## Ga1 Sn3 Sr2 Zn4 (space group P-4m2, tetragonal)
DFT-r2SCAN results
ΔE_hull: 8 meV/atom
cohesive energy per atom: 2.62 eV/atom
density of states at the Fermi level: 0.24 per eV per atom
Sommerfeld parameter γ from the bare DOS at E_F: 5.8 mJ/(mol K²)
density: 6.18 g/cm³
ΔE_f with SOC: -0.408 eV/atom

## B1 Co7 H9 Sm5 (space group P4/nmm, tetragonal), double counting: fixed, bands: r2scan, kelvin: 600
r²SCAN+DMFT at 600 K with a fixed double counting results
remark: 4f levels left out
relative DMFT spectral weight of the magnetic ions at the poorer gap edge (taken as 0 for no gap or a gap set by a wide band): 0.00 %
electronic heat capacity coefficient by DMFT: 130 mJ/(mol K²)

## Au1 Cu1 Y1 (space group P-6m2, hexagonal)
DFT-r2SCAN results
ΔE_hull: 53 meV/atom
cohesive energy per atom: 4.41 eV/atom
density of states at the Fermi level: 0.52 per eV per atom
Sommerfeld parameter γ from the bare DOS at E_F: 3.63 mJ/(mol K²)
density: 9.68 g/cm³
ΔE_f with SOC: -0.622 eV/atom

## Ga2 Ge1 N4 Zn1 (space group I-42m, tetragonal)
DFT-r2SCAN results
phonon entropy S_ph(50 K): 5.6 J/(mol K)
phonon entropy S_ph(100 K): 28.0 J/(mol K)
phonon entropy S_ph(200 K): 81.6 J/(mol K)
phonon entropy S_ph(298 K): 131.2 J/(mol K)
phonon entropy S_ph(600 K): 244.8 J/(mol K)
phonon entropy S_ph(1000 K): 340.8 J/(mol K)

## Ag1 Ba1 F6 (space group R-3m, rhombohedral)
DFT-r2SCAN results
ΔE_hull: 11 meV/atom
cohesive energy per atom: 3.51 eV/atom
density of states at the Fermi level: 0.40 per eV per atom
Sommerfeld parameter γ from the bare DOS at E_F: 7.52 mJ/(mol K²)
density: 5.04 g/cm³

## S1 Se5 Ti2 V1 (space group P3m1, trigonal), strained +4.5% in shear between [11-20] and [1-100]
PBEsol+DMFT results
Sommerfeld coefficient γ: 27.216 mJ/(mol K²)

## Nb1 Rh1 Ti2 (space group P4/mmm, tetragonal)
DFT-r2SCAN results
ΔE_hull: 49 meV/atom
cohesive energy per atom: 5.76 eV/atom
density of states at the Fermi level: 1.02 per eV per atom
Sommerfeld parameter γ from the bare DOS at E_F: 9.64 mJ/(mol K²)
density: 7.59 g/cm³

## K2LiCoH6 (space group P-3m1)
DFT-r2SCAN results
isochoric heat capacity C_V at T = 50 K: 33 J/(mol K)
isochoric heat capacity C_V at T = 100 K: 63 J/(mol K)
isochoric heat capacity C_V at T = 200 K: 97 J/(mol K)
isochoric heat capacity C_V at T = 298 K: 125 J/(mol K)
isochoric heat capacity C_V at T = 600 K: 185 J/(mol K)
isochoric heat capacity C_V at T = 1000 K: 219 J/(mol K)

## Hf1 In3 N4 (space group Pm-3m, cubic)
DFT-r2SCAN results
orientation-averaged linear thermal expansion coefficient α_L(300 K): 13.32 ppm/K
Grüneisen coefficient at a temperature of 300 K: 2.658
isobaric heat capacity C_p at T = 300 K: 179.04 J/(mol K)
entropy at 298.15 K: 208.40 J/(mol K)

## Al2 La1 Pd1 Pt2 (space group P-3m1, trigonal)
DFT-r2SCAN results
ΔE_hull: 0.0 meV/atom
cohesive energy per atom: 5.59 eV/atom
density of states at the Fermi level: 0.45 per eV per atom
Sommerfeld parameter γ from the bare DOS at E_F: 6.36 mJ/(mol K²)
density: 10.17 g/cm³
ΔE_f with SOC: -1.141 eV/atom

## Ti6Nb2Mo (space group P-3m1)
DFT-r2SCAN results
ΔE_hull: 59 meV/atom
cohesive energy per atom: 5.15 eV/atom
density of states at the Fermi level: 1.27 per eV per atom
Sommerfeld parameter γ from the bare DOS at E_F: 27.00 mJ/(mol K²)
density: 6.12 g/cm³

## La3Ag2Ga4 (space group C2/m)
DFT-r2SCAN results
ΔE_hull: 42 meV/atom
cohesive energy per atom: 3.82 eV/atom
density of states at the Fermi level: 0.54 per eV per atom
Sommerfeld parameter γ from the bare DOS at E_F: 11.52 mJ/(mol K²)
density: 7.07 g/cm³

## ScAu3Al (space group C2/m)
DFT-r2SCAN results
ΔE_hull: 33 meV/atom
cohesive energy per atom: 4.23 eV/atom
density of states at the Fermi level: 0.23 per eV per atom
Sommerfeld parameter γ from the bare DOS at E_F: 2.70 mJ/(mol K²)
density: 12.61 g/cm³
ΔE_f with SOC: -0.677 eV/atom

## As2 Ga2 In1 N1 (space group Cm, monoclinic)
DFT-r2SCAN results
softest optical mode frequency at q = 0 (negative if unstable): 61.85 cm-1
orientation-averaged linear thermal expansion coefficient α_L(300 K): 7.255 ppm/K
Grüneisen coefficient at a temperature of 300 K: 0.988
isobaric heat capacity C_p at T = 300 K: 134.82 J/(mol K)
entropy at 298.15 K: 181.14 J/(mol K)

## B2 Cr2 Sc1 (space group I4/mmm, tetragonal)
DFT-r2SCAN results
ΔE_hull: 120 meV/atom
cohesive energy per atom: 5.10 eV/atom
density of states at the Fermi level: 0.21 per eV per atom
Sommerfeld parameter γ from the bare DOS at E_F: 2.45 mJ/(mol K²)
density: 5.33 g/cm³

## Ag1 Pd1 Zr4 (space group Cmmm, orthorhombic)
PBEsol+DMFT results
Sommerfeld coefficient γ: 5.304 mJ/(mol K²)